Computed values

Crystal  Space group  Theory  Result
Ti3Zn2Ga4  C2/m  r²SCAN  states at the Fermi level per eV per atom of its element (Ti 3d) 0.78; states at the Fermi level per eV per atom of its element (Zn 3d) 0.014; states at the Fermi level per eV per atom of its element (Ga 4s) 0.010; states at the Fermi level per eV per atom of its element (Ga 4p) 0.094
BaSr2Ga2Al3  P63/mmc  r²SCAN  states at the Fermi level per eV per atom of its element (Ba 5d) 0.16; states at the Fermi level per eV per atom of its element (Sr 4d) 0.43; states at the Fermi level per eV per atom of its element (Ga 4s) 0.018; states at the Fermi level per eV per atom of its element (Ga 4p) 0.37; states at the Fermi level per eV per atom of its element (Al 3p) 0.25